According to PET-OMat-S (machine-learned potential), In3GaP3As [#1] has a unit cell volume (8 atoms) of 206.0 Å³.

According to DFT-PBEsol, Sr2SnO4 [P21/m] has a unit cell volume of 246.6 Å³ and a number of atoms in the cell of 14.

At the PET-OMat-S (machine-learned potential) level, Hg2SSe [#160] shows a unit cell volume (hexagonal axes) of 346.4 Å³, a number of formula units Z of 3 and a volume per atom of 28.87 Å³.

According to DFT (r2SCAN), the Y-Cu-Al compound Y2CuAl [#225] has a unit cell volume of 362.7 Å³ and a number of formula units Z of 4.

According to PBE+D3(BJ), Ca6Sb3Br2Cl [P31m] has a unit cell volume of 411.2 Å³ and a number of formula units Z of 1.

According to SevenNet-l3i5+D3(BJ) (machine-learned potential), NaLiTaNbO6 [#146] has a unit cell volume (hexagonal axes, 30 atoms) of 360.8 Å³.

At the DFT-PBEsol level, HfZr3In4N8 (hafnium zirconium indium nitride) [#107] shows a unit cell volume of 390.3 Å³ and a number of atoms in the cell of 32.

According to PET-MAD-S 1.6 (machine-learned potential), RbC (rubidium carbide) [#189] has a unit cell volume of 330.0 Å³ and a number of formula units Z of 6.

According to DFT (r2SCAN), Y3S2 (yttrium sulfide) [#166] has a unit cell volume (hexagonal axes, 15 atoms) of 364.2 Å³.

According to hybrid DFT (HSE06), Cu4Ba2SrCaBi4 [#12] has a unit cell volume (24 atoms) of 688.7 Å³.

According to SG4, TaAs (tantalum arsenide) [#189] has a unit cell volume of 117.2 Å³, a number of atoms in the cell of 6 and a volume per atom of 19.53 Å³.

According to SevenNet-l3i5+D3(BJ) (machine-learned potential), Ag2HgSnS3Te [Cm] has a unit cell volume of 414.3 Å³ and a number of atoms in the cell of 16.

According to r2SCAN+U, BiFeO4 (bismuth iron oxide) [#88] has a unit cell volume of 275.5 Å³ and a number of atoms in the cell of 24.

At the PET-MAD-S 1.6 (machine-learned potential) level, Hf2SiN4 [I-42d] shows a unit cell volume of 341.1 Å³ and a number of atoms in the cell of 28.

According to DFT (r2SCAN), TiNbO4 (titanium niobium oxide) [#65] has a unit cell volume of 133.3 Å³ and a number of atoms in the cell of 12.

At the DFT (r2SCAN) level, AgInS2 (silver indium sulfide) [#166] shows a unit cell volume (hexagonal axes, Z = 3) of 288.4 Å³ and a volume per atom of 24.03 Å³.

At the optB88-vdW level, Cd4MgS5 (cadmium magnesium sulfide) [#160] shows a unit cell volume (hexagonal axes) of 756.0 Å³ and a number of formula units Z of 3.

At the DFT (r2SCAN) level, HfSi (hafnium silicide) [#139] shows a unit cell volume (Z = 4) of 157.4 Å³.

According to DFT (r2SCAN), B1 AlN has a unit cell volume (Z = 4) of 65.62 Å³.

According to DFT (r2SCAN), Mg3In4Ga2 [C2/c] has a unit cell volume of 810.4 Å³ and a number of formula units Z of 4.

At the PET-MAD-S 1.6 (machine-learned potential) level, ilmenite-type MgGeO3 [#148] shows a unit cell volume (hexagonal axes) of 291.3 Å³, a number of formula units Z of 6 and a volume per atom of 9.711 Å³.

At the DFT-PBEsol level, Ti2Ta2Nb2C3 (titanium tantalum niobium carbide) [#12] shows a unit cell volume (18 atoms) of 241.4 Å³.

According to DFT-PBEsol, RuCoSi2 (ruthenium cobalt silicide) [#123] has a unit cell volume of 45.67 Å³ and a number of atoms in the cell of 4.

According to r2SCAN+rVV10, CsMgPdCl6 (cesium magnesium palladium chloride) [#5] has a unit cell volume (18 atoms) of 540.4 Å³.